Simulation summary

When an amorphous SiO$_{2}$–HfO$_{2}$ dielectric stack incorporating a layer of Na–Nb–O with cation fractions of 75% Na and 25% Nb is calculated with r2SCAN (remark: a learned potential made the glass), the ΔVt is -1.36 V, the thickness increment Δt is 1.99 Å and the energy difference ΔE per cation relative to the parent oxide crystal is -1.06 eV.